First-principles data

* orthorhombic BaFe₂Ga₃ (Cmcm): r2SCAN calculated band-gap energy 0.00 eV
* triclinic SnTeS₄ (P-1), P-1 atomic arrangement with 58% mixed pairs: PBE0 calculated band-gap energy 2.18 eV
* orthorhombic CsHO (Cmc2₁), at the lattice parameters of FrHO: PBEsol+SOC calculated band-gap energy 3.63 eV
* trigonal Ti₂AgN (P-3m1): r2SCAN calculated band-gap energy 0.00 eV
* orthorhombic Ba₃Cr₂SbO₉ (Ama2): HSE06 calculated band-gap energy 1.04 eV
* orthorhombic CsBeUSe₃ (Cmcm): HSE06 calculated band-gap energy 1.09 eV
* CeYbPo3 (Cmcm): r2SCAN+rVV10 calculated band-gap energy 0.00 eV
* monoclinic AlBN₂ (Cm), +0.5% equibiaxial strain in (010): HSE12 calculated band-gap energy 3.96 eV
* orthorhombic CdVO₃ (Cmcm): evGW0@r2SCAN calculated band-gap energy 1.90 eV
* In2TeO6 (Cmce), on the lattice of Bi2TeO6: LDA calculated band-gap energy 0.00 eV
* tetragonal BeSnP₂ (I-42d): HSE06 calculated band-gap energy 1.63 eV
* SrBiO3 (P21/c): GW (G₀W₀@r2SCAN) calculated band-gap energy 1.30 eV